crystal & symmetry & case & method & Seebeck coefficient at 300 K (doping 1e+18 per cm³) [μV/K] & Seebeck coefficient at 300 K (doping 1e+19 per cm³) [μV/K] & Seebeck coefficient at 300 K (doping 1e+20 per cm³) [μV/K] & Seebeck coefficient at 300 K (doping 1e+21 per cm³) [μV/K] \\
\hline
Li2PdF6 & P42/mnm & electrons & r2SCAN + spin-orbit coupling & -803 & -604 & -406 & -204 \\